luzonite (Cu3AsS4)
functional: r2SCAN meta-GGA
ρ: 4.51 g/cm3
formation energy ΔEcp relative to the most competing phases: 22 meV/atom
cohesion energy: 3.58 eV per atom
measured: density = 4.478 g/cm³ (luzonite, 299 K, X-ray diffraction)